Computed values

## GaRhNbLi in No. 216
MS0 results
volume: 14 Å3/atom

## Al2NbMo3N2 in No. 156
DFT-r2SCAN results
volume: 13 Å3/atom

## Sc2Pb2STe4 in No. 160
rVV10 results
volume: 32 Å3/atom

## AlBiTe3 in No. 11
r2SCAN+rVV10 results
volume: 37 Å3/atom